compound, symmetry, case, theory, remark, result
LuPb2 (100) surface, No. 139, 11.5 Å film, LDA (VWN), -, density of states within about 0.2 eV of the Fermi level 0.904 states/eV per atom
NaFe(SeO4)2, No. 12, -, HSE06, -, calculated least direct gap 3.62 eV
CaAgBi (10-12) surface, No. 186, half a layer of Ag termination above Bi, r2SCAN+rVV10, -, work function 3.87 eV
K2CeUO6, No. 225, -, r2SCAN, -, mean Bader basin volume (K) 18.8 Å³; mean Bader basin volume (Ce) 15.7 Å³; mean Bader basin volume (U) 14.1 Å³; mean Bader basin volume (O) 15.7 Å³
amorphous Cu75Zr25, -, -, r2SCAN, a learned potential made the glass; some cells are partly ordered; this method failed its lab check, total thermal conductivity at 300 K 5.31 W/(m K); electronic thermal conductivity at 300 K 4.58 W/(m K); vibrational thermal conductivity at 300 K 0.73 W/(m K)
Ga2SeS2, No. 44, holes, HSE06 + spin-orbit coupling, -, Seebeck coefficient at 900 K (doping 1e+18 per cm³) 698 μV/K; Seebeck coefficient at 900 K (doping 1e+19 per cm³) 500 μV/K; Seebeck coefficient at 900 K (doping 1e+20 per cm³) 304 μV/K; Seebeck coefficient at 900 K (doping 1e+21 per cm³) 122 μV/K
BaMgCo2F8, No. 2, -, r2SCAN+U shifted to the HSE06 gap, -, refractive index at 589 nm (at 41° from b) 1.48; refractive index at 589 nm (at 34° from a) 1.50; refractive index at 589 nm (at 30° from c) 1.52
"Pm-3m ScPt3(100) on F-43m CdS(100), fit 2", -, -, r2SCAN+rVV10, this method failed a lab check: work of separation, work of separation 2.55 J/m²
V2WCo9, No. 160, -, r2SCAN, -, volume 11.0 Å³ per atom
CdZnO2, C222, -, HISS, -, calculated band gap 2.28 eV
Zr4ZnC2S, No. 187, -, r2SCAN, -, mean Bader charge (Zr) 1.72 e; mean Bader charge (Zn) -1.04 e; mean Bader charge (C) -2.21 e; mean Bader charge (S) -1.40 e
LiScPt2, Fm-3m, (111) surface, r2SCAN, -, surface energy 1.43 J/m²
Ca3FeN3, No. 176, -, r2SCAN, -, plasma frequency 0.80 eV; rms Fermi velocity 1.61 ×10⁵ m/s; resistivity times mean free path 158 ×10⁻¹⁶ Ω m²; lowest plasma frequency 0.42 eV; highest plasma frequency 0.94 eV; resistivity times mean free path along best axis 131 ×10⁻¹⁶ Ω m²
La3Ni4Si4, No. 71, -, r2SCAN, -, elastic constant (C44) 50.5 GPa; elastic constant (C55) 30.0 GPa; elastic constant (C66) 39.0 GPa
TiTeSe4, C2/m, -, r2SCAN+rVV10, -, "electrons per atom (filled shells, Ti 3d) 2.6; band centre from the valence band top (filled shells, Ti 3d) -2.91 eV; electrons per atom (filled shells, Te 5s) 1.9; band centre from the valence band top (filled shells, Te 5s) -12.12 eV; electrons per atom (filled shells, Te 5p) 3.2; electrons per atom (filled shells, Se 4p) 4.5"
alane (AlH3), No. 227, at 600 K, r2SCAN, -, cubic forces at classical thermal displacements percent of harmonic 26; four phonon percent of heat carrying phonons scattering 11; tunnelling percent of conductivity 5
W3Se4S2, P-6m2, -, r2SCAN and r2SCAN+rVV10, -, refractive indices for light polarised (across c) 3.705; refractive indices for light polarised (along c) 2.302
CaCrP2O7, No. 2, -, r2SCAN+U, -, elastic constant (C44) 30.6 GPa; elastic constant (C55) 38.4 GPa; elastic constant (C66) 51.4 GPa; elastic constant (C14) 4.6 GPa; elastic constant (C15) -31.1 GPa; elastic constant (C16) -3.7 GPa
Ce3Pd3Bi4, No. 220, -, r2SCAN+rVV10, -, mean Bader charge (Ce) 1.50 e; mean Bader charge (Pd) -0.88 e; mean Bader charge (Bi) -0.47 e
Fm-3m NbC(100) on Pnma SrCaSi(100), -, -, r2SCAN+rVV10, -, shortest distance across 2.70 Å; interface dipole 1.44 eV
Co4ZnGa3, No. 166, -, PET-OMat-S (machine-learned potential), without LO-TO splitting, top optical phonon 245 cm⁻¹
Ca4Hf4O11, No. 6, -, r2SCAN, -, elastic constant (C46) -1.1 GPa
BaIr2Ga3, No. 63, -, r2SCAN, -, plasma frequency 3.30 eV; rms Fermi velocity 4.60 ×10⁵ m/s; resistivity times mean free path 22.3 ×10⁻¹⁶ Ω m²; lowest plasma frequency 3.17 eV; highest plasma frequency 3.52 eV; resistivity times mean free path along best axis 20.4 ×10⁻¹⁶ Ω m²
LaIr3Si2, No. 191, -, r2SCAN, -, mean Bader basin volume (La) 19.5 Å³; mean Bader basin volume (Ir) 20.4 Å³; mean Bader basin volume (Si) 10.1 Å³
Pt3Zn2Al, No. 65, -, HSE06, -, volume 14.4 Å³ per atom
NbZnI4, No. 12, -, rev-vdW-DF2, -, volume 31.6 Å³ per atom
MnRhTeO6, No. 163, at 600 K, r2SCAN+U, -, median speed (heat carriers along the worst direction) 1.9 km/s; median lifetime (heat carriers along the worst direction) 6.1 ps
bixbyite indium(III) oxide, -, Si substituting for In next to an In vacancy defect, HSE06, the host may rearrange around Si_In–v_In(+2); another spin is within 0.1 eV, net spin moment (charge +2) 0 μB
Co12Ge4C, No. 123, -, r2SCAN, -, net moment 0.84 μB per atom
NbCu, No. 59, -, r2SCAN+rVV10, -, bulk modulus 177 GPa
perovskite dysprosium cobaltite, -, -, r2SCAN+U, -, electron mass (along c) 0.94 m_e; electron mass (along a) 0.95 m_e; electron mass (along b) 9.8 m_e
EuSn3, No. 221, -, r2SCAN, -, elastic constant (C11) 85.1 GPa; elastic constant (C12) 34.0 GPa; elastic constant (C44) 34.5 GPa